Compound, Symmetry, Case, measured, Method, Remark, Result
MgMnRu2, P4/mmm, -, -, r²SCAN, -, interband ε2 (0.5 eV) 38; interband ε2 (0.75 eV) 42; interband ε2 (1 eV) 42; interband ε2 (1.25 eV) 47; interband ε2 (1.5 eV) 37; interband ε2 (2 eV) 32
orthorhombic SnS(100) with a cubic YH2(111) overlayer, -, -, -, r2SCAN+rVV10 with HSE06 band edges, this method failed a lab check: a barrier's change between two metals on one substrate, electron barrier -0.0621 eV; hole barrier 1.29 eV
CaC2-type barium dioxide, -, -, "refractive index = 1.85 (at 589 nm, greatest principal value)", r²SCAN, -, lowest optical phonon at the zone centre (negative if imaginary) 168.6 cm⁻¹; mean electronic relative permittivity 3.357; long-wavelength refractive index (mean over directions) 1.832
SrZrF6, Cmme, holes, -, HSE06 + spin-orbit coupling, -, highest power factor over relaxation time (300 K) 14 ×10¹⁰ W/(m K² s); highest power factor over relaxation time (600 K) 23 ×10¹⁰ W/(m K² s); highest power factor over relaxation time (900 K) 25 ×10¹⁰ W/(m K² s)